DFT results

Crystal	Symmetry	Theory	Exfoliation energy without relaxing the layer [meV/Å²]	Layer spacing in the crystal [Å]	Shortest contact between layers [Å]
SnI$_{2}$	No. 12	r2SCAN+rVV10	24.9	5.86	3.72